Calculated properties

| compound | space group | case | theory | remark | result |
|---|---|---|---|---|---|
| AlRbO₂ | Fd3̄m, No. 227 | p-type conduction | r²SCAN + spin-orbit coupling | - | Seebeck coefficient at 900 K and a carrier concentration of 1e+18 cm⁻³ 844 μV K⁻¹; Seebeck coefficient at 900 K and a carrier concentration of 1e+19 cm⁻³ 645 μV K⁻¹; Seebeck coefficient at 900 K and a carrier concentration of 1e+20 cm⁻³ 447 μV K⁻¹; Seebeck coefficient at 900 K and a carrier concentration of 1e+21 cm⁻³ 248 μV K⁻¹ |
| Pd₃P₂S₈ | P3̄m1, No. 164 | As dopant on a S site (As_S), atomic position 6i: 0.18, 0.82, 0.19 | DFT-HSE06 | - | donor level (+/0) above E_v 0.56 eV; donor level (+/0) below E_c 2.03 eV; acceptor level (0/−) above E_v 1.03 eV; acceptor level (0/−) below E_c 1.57 eV |
| Hg₂MgSe₃ | Imm2, No. 44 | Hg vacancy (V_Hg) | r²SCAN+rVV10 with HSE06 band edges | further charges may be stable | transition level (2+/0) above E_v 0.27 eV; transition level (2+/0) below E_c 0.70 eV; transition level (0/2−) above E_v 0.46 eV; transition level (0/2−) below E_c 0.51 eV |
| Al₃RhLa₂ | P6₃/mmc, No. 194 | - | DFT-r2SCAN | - | ω_p 2.92 eV; root-mean-square Fermi velocity 3.21 ×10⁵ m/s; ρ·λ 20.3 ×10⁻¹⁶ Ω m²; smallest intraband plasma frequency 2.81 eV; Drude plasma energy (maximum over directions) 3.13 eV; ρλ along the most favorable axis 16.2 ×10⁻¹⁶ Ω m² |
| barium monogermanide in contact with silicon(110) | - | - | r²SCAN with HSE06 band edges | - | electron barrier height 0.57 eV; hole barrier height 0.55 eV |
| HgSbF₆ | P4₂/mcm, No. 132 | - | DFT-HSE06 | - | computed bandgap energy 1.1 eV |
| PtK₃H₅ | P4/mbm, No. 127 | - | r²SCAN shifted to the HSE06 gap | - | n_∞ 1.78; high-frequency dielectric constant ε_∞ 3.16; refractive index at 589 nm 1.83; optical birefringence (λ → ∞) 0.016; birefringence at 589 nm 0.008; Abbe coefficient 20 |
| Al₂Ru₃Hf | P4/mmm, No. 123 | - | DFT-r2SCAN | - | rigidity modulus 106 GPa; elastic modulus (E) 272 GPa; Poisson's ratio (μ) 0.29; D_calc 10.2 g/cm³; bulk modulus (K) 213 GPa; universal anisotropy 0.09 |